Calculated properties

Within r²SCAN+rVV10, Rb2MgU2Se6 (C2/m) is found to have a band center ε_4p − E<sub>F</sub> of occupied Se states of -2.76 eV.